Computed values

Cu5O2(AsO4)2 (P-1) (double counting: fixed, bands: r2scan, kelvin: 600) was studied in r2SCAN+DMFT at 600 K with no U on the anions and a fixed double counting, paramagnetic, where its DMFT spectral gap in the paramagnetic state equals 0.0 eV, its largest long-lived local moment along one axis in paramagnetic DMFT equals 0.50 μ_B and its maximum instantaneous local moment along a single axis (DMFT) equals 0.78 μ_B. Fe₁₃Co₃ (P4/mmm) was studied in r2SCAN+DMFT at 600 K with a fixed double counting, paramagnetic, where its DMFT spectral gap in the paramagnetic state equals 0.0 eV, its maximum instantaneous local moment along a single axis (DMFT) equals 2.44 μ_B and its largest long-lived local moment along one axis in paramagnetic DMFT equals 2.00 μ_B. When LiMo6Se8 (R-3) is measured, the band gap is 0 eV (a metal, no gap). Within PBEsol+DMFT at 600 K with a fixed double counting, paramagnetic, Chevrel phase LiMo6Se8 (R-3) is found to have a DMFT spectral gap in the paramagnetic state of 0.0 eV, a m*/m_band (DMFT) of 1.12, a γ_DMFT per f.u. of 29.5 mJ/(mol K²), a maximum instantaneous local moment along a single axis (DMFT) of 1.73 μ_B and a largest long-lived local moment along one axis in paramagnetic DMFT of 0.10 μ_B. Co₂TiGe (Fm-3m) (double counting: fixed, kelvin: 600) was studied in r2SCAN+DMFT at 600 K with a fixed double counting, paramagnetic, where its DMFT spectral gap in the paramagnetic state equals 0.0 eV. Within r2SCAN+DMFT at 600 K with a fixed double counting, paramagnetic, ZrMnSi (Pnma) (double counting: fixed, bands: r2scan, kelvin: 600) is found to have a DMFT spectral gap in the paramagnetic state of 0.0 eV, a largest long-lived local moment along one axis in paramagnetic DMFT of 1.87 μ_B and a maximum instantaneous local moment along a single axis (DMFT) of 2.62 μ_B. Co₉B (Cmcm) (double counting: fixed, bands: pbesol, kelvin: 600) was studied in PBEsol+DMFT at 600 K with a fixed double counting, paramagnetic, where its DMFT spectral gap in the paramagnetic state equals 0.0 eV, its m*/m_band (DMFT) equals 3.60, its γ_DMFT per f.u. equals 413.7 mJ/(mol K²), its largest long-lived local moment along one axis in paramagnetic DMFT equals 1.24 μ_B and its maximum instantaneous local moment along a single axis (DMFT) equals 1.74 μ_B. Within PBEsol+DMFT at 600 K with a fixed double counting, paramagnetic, Ni₄Pd₇Zn (P4/mmm) (double counting: fixed, kelvin: 600) is found to have a DMFT spectral gap in the paramagnetic state of 0.0 eV, a m*/m_band (DMFT) of 2.10, a γ_DMFT per f.u. of 131.5 mJ/(mol K²), a largest long-lived local moment along one axis in paramagnetic DMFT of 0.60 μ_B and a maximum instantaneous local moment along a single axis (DMFT) of 1.07 μ_B. Within PBEsol+DMFT at 600 K with a fixed double counting, paramagnetic, VPd₅S (P4/mmm) (double counting: fixed, bands: pbesol, kelvin: 600) is found to have a DMFT spectral gap in the paramagnetic state of 0.0 eV, a largest long-lived local moment along one axis in paramagnetic DMFT of 2.06 μ_B and a maximum instantaneous local moment along a single axis (DMFT) of 2.56 μ_B. Co₃Ni (Pmmn) (double counting: fixed, bands: r2scan, kelvin: 600) was studied in r2SCAN+DMFT at 600 K with a fixed double counting, paramagnetic, where its DMFT spectral gap in the paramagnetic state equals 0.0 eV, its largest long-lived local moment along one axis in paramagnetic DMFT equals 0.73 μ_B and its maximum instantaneous local moment along a single axis (DMFT) equals 1.58 μ_B. GdNi2Ga (Pmma) was studied in PBEsol+DMFT at 600 K with a fixed double counting, paramagnetic, where its DMFT spectral gap in the paramagnetic state equals 0.0 eV, its m*/m_band (DMFT) equals 1.21, its γ_DMFT per f.u. equals 5.0 mJ/(mol K²), its maximum instantaneous local moment along a single axis (DMFT) equals 1.02 μ_B and its largest long-lived local moment along one axis in paramagnetic DMFT equals 0.07 μ_B. Within r2SCAN+DMFT at 600 K with a fixed double counting, paramagnetic, Ba₂Fe₃IrAs₄ (P4/nmm) is found to have a DMFT spectral gap in the paramagnetic state of 0.0 eV, a maximum instantaneous local moment along a single axis (DMFT) of 2.23 μ_B and a largest long-lived local moment along one axis in paramagnetic DMFT of 1.34 μ_B. Within PBEsol+DMFT at 600 K, paramagnetic, Sr₂CuNiN₂ (P2₁/c) (double counting: following, bands: pbesol, kelvin: 600) is found to have a DMFT spectral gap in the paramagnetic state of 0.0 eV, a long-time local moment from DMFT of 0.76 μ_B and a DMFT instantaneous local magnetic moment of 1.081 μ_B. TiTaN (P3m1) (double counting: fixed, bands: pbesol, kelvin: 600) was studied in PBEsol+DMFT at 600 K with a fixed double counting, paramagnetic, where its DMFT spectral gap in the paramagnetic state equals 0.0 eV, its m*/m_band (DMFT) equals 1.09, its γ_DMFT per f.u. equals 2.1 mJ/(mol K²), its largest long-lived local moment along one axis in paramagnetic DMFT equals 0.00 μ_B and its maximum instantaneous local moment along a single axis (DMFT) equals 1.525 μ_B. Within r2SCAN+DMFT at 600 K with J = 0.5 eV and a fixed double counting, paramagnetic, Sm2Mn2Co15 (R-3m) (j: 0.5, double counting: fixed, bands: r2scan, kelvin: 600) (remark: 4f levels left out; 4f moments left out) is found to have a DMFT spectral gap in the paramagnetic state of 0.0 eV, a largest long-lived local moment along one axis in paramagnetic DMFT of 1.16 μ_B and a maximum instantaneous local moment along a single axis (DMFT) of 2.25 μ_B. IrV₂O₆ (P4₂/mnm) (double counting: following, bands: r2scan, kelvin: 600) was studied in r2SCAN+DMFT at 600 K, paramagnetic, where its DMFT spectral gap in the paramagnetic state equals 0.0 eV, its largest long-lived local moment along one axis in paramagnetic DMFT equals 0.43 μ_B and its maximum instantaneous local moment along a single axis (DMFT) equals 1.52 μ_B. Ni₄Pd₄Te (I4/mmm) (double counting: fixed, bands: r2scan, kelvin: 600) was studied in r2SCAN+DMFT at 600 K with a fixed double counting, paramagnetic, where its DMFT spectral gap in the paramagnetic state equals 0.0 eV, its largest long-lived local moment along one axis in paramagnetic DMFT equals 0.40 μ_B and its maximum instantaneous local moment along a single axis (DMFT) equals 1.02 μ_B. Within r2SCAN+DMFT at 600 K with a fixed double counting, paramagnetic, Co₂Be₉Ge (P-4m2) (double counting: fixed, bands: r2scan, kelvin: 600) is found to have a DMFT spectral gap in the paramagnetic state of 0.0 eV, a m*/m_band (DMFT) of 1.21, a γ_DMFT per f.u. of 4.1 mJ/(mol K²), a largest long-lived local moment along one axis in paramagnetic DMFT of 0.07 μ_B and a maximum instantaneous local moment along a single axis (DMFT) of 1.27 μ_B.